Calculated properties

Al2Ag2NiRhTi2 [F222] / PBEsol / conventional cell volume (Z = 8) 952.1 Å³ / volume per atom 14.88 Å³
CrZr5 [P4/mmm] / PET-OMat-S (machine-learned potential) / conventional cell volume 127.2 Å³ / number of atoms in the cell 6
α-As2Te3 [C2/m] / HSE06+D3 / conventional cell volume (Z = 4) 571.9 Å³
InB2 [P6/mmm] / OFR2 / conventional cell volume (3 atoms) 35.73 Å³
ordered CaZr0.5Ti0.5O3 [Fm-3m] / PBE / conventional cell volume 515.8 Å³ / number of atoms in the cell 40 / volume per atom 12.90 Å³
Mn2LaC [P6222] / PBE / conventional cell volume (Z = 3) 181.8 Å³
YNaGeCl6 [P-31c] / r²SCAN+rVV10 / conventional cell volume (18 atoms) 475.0 Å³
body-centered cubic Ta / rSCAN / conventional cell volume (2 atoms) 36.13 Å³ / volume per atom 18.06 Å³
CdCa2SbBr3 [P4/mmm] / r²SCAN / conventional cell volume (7 atoms) 222.2 Å³
CaSi2 [P63/mmc] / r²SCAN / conventional cell volume 125.7 Å³ / number of atoms in the cell 6
Sn3SiGe4 [P3m1] / PBE+D3(BJ) / conventional cell volume 217.9 Å³ / number of formula units Z 1 / volume per atom 27.24 Å³
Cu2ThSi2 [I4/mmm] / r²SCAN+rVV10 / conventional cell volume 163.8 Å³ / number of atoms in the cell 10 / volume per atom 16.38 Å³